Computed values

| Formula | Space group | Method | Remark | Result |
|---|---|---|---|---|
| Fe$_{11}$Si$_5$ | I4/mmm | DFT-r2SCAN | the magnetic order is undecided | total spin moment 15.89 μB/formula unit |
| VClF2 | C2/m | r2SCAN+U+rVV10 | - | total spin moment 0.00 μB/formula unit |
| PrFeGe$_2$O$_7$ | P2$_1$/c | r2SCAN+U | 4f moments left out | magnetic moment per formula unit 0.00 μB |
| CsCuHfTe3 | P21/m | r2SCAN+rVV10 | - | magnetic moment per formula unit 0.00 μB |